With HSE06, we obtain for Cd<sub>8</sub>GeSi<sub>3</sub>O<sub>16</sub> (C222) a volume of the unit cell of 716.8 Å³, a number of formula units Z of 2 and a volume per atom of 12.80 Å³.

With HSEsol, we obtain for Pt<sub>2</sub>Nb (I4/mmm) a volume of the conventional unit cell (Z = 2) of 94.36 Å³ and a volume per atom of 15.73 Å³.

With PET-OMat-S (machine-learned potential), we obtain for KRb2TiCl6 (R-3) a unit cell volume (hexagonal axes) of 948.7 Å³, a number of atoms in the cell of 30 and a volume per atom of 31.62 Å³.

Calculations on TiHfSi<sub>2</sub> (P4/mmm) with r2SCAN yield a cell volume V of 71.64 Å³ and a number of formula units Z of 1.

With r2SCAN, we obtain for Ag<sub>4</sub>CaF<sub>6</sub> (P1) a volume of the conventional unit cell (Z = 1) of 158.0 Å³.

With r2SCAN, we obtain for SnGe<sub>2</sub>Si<sub>2</sub> (Imm2) a volume of the unit cell of 477.0 Å³ and a number of formula units Z of 4.

With PBEsol+D3(BJ), we obtain for BiSbTe<sub>2</sub> (P3m1) a volume of the unit cell (12 atoms) of 373.5 Å³.

With r2SCAN, we obtain for Sc<sub>2</sub>CSe (P6<sub>3</sub>/mmc) a cell volume V (8 atoms) of 131.0 Å³.

Calculations on Mn<sub>2</sub>Sr<sub>2</sub>NCl<sub>5</sub> (P-42<sub>1</sub>m) with r2SCAN+U+rVV10 yield a cell volume V (Z = 2) of 479.4 Å³.

Calculations on HfCuKTe<sub>2</sub>S (Cmcm) with r2SCAN+rVV10 yield a unit cell volume (Z = 4) of 611.0 Å³.

Calculations on Al<sub>2</sub>ScGa<sub>3</sub>N<sub>6</sub> (P31m) with PBEsol yield a unit cell volume (12 atoms) of 137.8 Å³.

Calculations on Sn<sub>2</sub>Rh (I4/mcm) with PBEsol yield a volume of the unit cell of 232.9 Å³ and a number of atoms in the cell of 12.